DFT results

r2SCAN with HSE06 band edges run on film of largely disordered Cd3Hf on HfO2, interfacial oxygen 4.5 nm⁻² (remark: a learned potential made the glass; doubtful) finished: p-type barrier height = 3.899 eV
PET-OMat-S (machine-learned potential) run on ordered RhCd0.5Hg1.5 (Cmmm), +1.5% uniaxial strain along [010] (remark: without LO-TO splitting) finished: highest Γ-point phonon frequency = 153 1/cm
DFT (r2SCAN) run on RhRuSrSb2 (I-4m2) finished: real relative permittivity (n² − k²) at 633 nm = 0.59, ε2 at 633 nm = 17
DFT (PBEsol) run on Cu2HfTiGe4 (P4mm), on the lattice of TiTaCu2Ge4 finished: resistivity ρ at 300 K = 23.3 μΩ-cm